DFT results

Calculations on MgSiCl6 (R-3) with r2SCAN-L yield a unit cell volume (hexagonal axes, Z = 3) of 495.4 Å³. Calculations on Na2SnGeCl6 (R3) with vdW-DF yield a unit cell volume (hexagonal axes) of 884.6 Å³ and a number of atoms in the cell of 30. With r2SCAN, we obtain for the Sc-Mg-Zr compound Sc5Mg4Zr (P4/mmm) a unit cell volume of 234.6 Å³ and a number of atoms in the cell of 10. With r2SCAN+U, we obtain for Ti3SiO6 (P-1) a unit cell volume (20 atoms) of 232.0 Å³. Calculations on V6W (P-1) with PBEsol yield a unit cell volume of 93.47 Å³ and a number of formula units Z of 1. With MS-B86bl, we obtain for ordered In0.25Ga0.5Al0.25P (I-4) a unit cell volume of 350.8 Å³, a number of atoms in the cell of 16 and a volume per atom of 21.93 Å³. Calculations on In3AlN3P (Cm) with PET-OMat-S (machine-learned potential) yield a unit cell volume of 266.7 Å³ and a number of formula units Z of 2. Calculations on ordered Ba0.5Sr0.5GeS3 (P-6m2) with MACE-MPA-0 (machine-learned potential) yield a unit cell volume (10 atoms) of 237.0 Å³. Calculations on Zr3TeSe2 (R32) with SevenNet-0 (machine-learned potential) yield a unit cell volume (hexagonal axes) of 393.5 Å³ and a number of atoms in the cell of 18. Calculations on Na4CaO3 (P-1) with r2SCAN yield a unit cell volume of 247.0 Å³, a number of formula units Z of 2 and a volume per atom of 15.44 Å³. Calculations on CuHfLiS2Se (Cmcm) with r2SCAN yield a unit cell volume (Z = 4) of 455.3 Å³ and a volume per atom of 18.97 Å³. Calculations on CuMgTi(PO4)3 (R3c) with r2SCAN yield a unit cell volume (hexagonal axes, 108 atoms) of 1273 Å³.